{"formula": "Pb3ZrTi2O9", "sg": "Pmm2", "case": "N on O's site, site 1c at 0.5 0 0.65", "xc": "r2SCAN with HSE06 band edges", "transition level above valence band (+3/+2) [eV]": 0.27, "transition level below conduction band (+3/+2) [eV]": 3.12}
{"formula": "4H-silicon carbide", "case": "pair made of substitutional germanium on the silicon site and substitutional titanium on the silicon site", "xc": "HSE", "transition level above valence band (0/-1) [eV]": 3.04, "transition level below conduction band (0/-1) [eV]": 0.10}
{"formula": "ordered TiPtSn0.5Si0.5", "sg": "No. 6", "case": "substitutional aluminum on the silicon site, position 1a, x/a = 0.25, y/b = 0, z/c = 0.24", "xc": "HSE", "transition level above valence band (0/-1) [eV]": 0.03, "transition level below conduction band (0/-1) [eV]": 1.41}
{"formula": "Cu2MoSe4", "sg": "P-42m", "case": "Sm on Cu's site", "xc": "DD-RSH-CAM", "remark": "further charges may be stable; 4f levels left out", "transition level above valence band (+2/+1) [eV]": 0.56, "transition level below conduction band (+2/+1) [eV]": 1.05}
{"formula": "ZrO2", "sg": "P42/nmc", "case": "interstitial Ar", "xc": "HSE", "remark": "further charges may be stable", "transition level above valence band (+4/+2) [eV]": 1.67, "transition level below conduction band (+4/+2) [eV]": 4.05, "transition level above valence band (+2/0) [eV]": 2.21, "transition level below conduction band (+2/0) [eV]": 3.51, "transition level above valence band (0/-1) [eV]": 5.35, "transition level below conduction band (0/-1) [eV]": 0.37}
{"formula": "AgAlTeSe", "sg": "No. 24", "case": "tellurium vacancy", "xc": "DD-RSH-CAM", "transition level above valence band (+2/0) [eV]": 0.94, "transition level below conduction band (+2/0) [eV]": 1.57, "transition level above valence band (0/-1) [eV]": 1.71, "transition level below conduction band (0/-1) [eV]": 0.80, "transition level above valence band (-1/-2) [eV]": 1.84, "transition level below conduction band (-1/-2) [eV]": 0.67}
{"formula": "cadmium pyroborate", "sg": "No. 2", "case": "cadmium vacancy, 2i Wyckoff site with reduced coordinates (0.23, 0.35, 0.09)", "xc": "r2SCAN with HSE06 band edges", "remark": "further charges may be stable", "transition level above valence band (+2/0) [eV]": 0.26, "transition level below conduction band (+2/0) [eV]": 4.09, "transition level above valence band (-1/-2) [eV]": 1.96, "transition level below conduction band (-1/-2) [eV]": 2.39}
{"formula": "ordered Mg0.75Zn0.25Se", "sg": "No. 215", "case": "antisite zinc on the selenium sublattice", "xc": "HSE", "transition level above valence band (+4/+2) [eV]": 0.44, "transition level below conduction band (+4/+2) [eV]": 2.81, "transition level above valence band (+2/+1) [eV]": 2.02, "transition level below conduction band (+2/+1) [eV]": 1.23, "transition level above valence band (+1/0) [eV]": 2.16, "transition level below conduction band (+1/0) [eV]": 1.09}